First-principles data

Crystal & Symmetry & Functional & Mean Bader basin volume (La) [Å³] & Mean Bader basin volume (Ni) [Å³] & Mean Bader basin volume (Cu) [Å³] & Mean Bader basin volume (Zn) [Å³] \\
\hline
LaNiCuZn2 & Imm2 & r²SCAN & 21.8 & 16.7 & 16.2 & 16.6 \\